Simulation summary

compound	space group	case	method	RPBE energy barrier for dissociative chemisorption of NH3(g) [eV]	dissociation barrier of adsorbed NH3 (RPBE) [eV]	DFT-RPBE transition state energy for dissociative chemisorption of NH3 [eV]	ΔE_ads of undissociated NH3 at the RPBE level [eV]	RPBE dissociative adsorption energy of NH3 (adjacent fragments) [eV]
hafnium titanium nickel phosphide (HfTiNi2P2)	Pmn21	(120) surface	RPBE	0.00	0.99	-0.08	-1.07	-1.38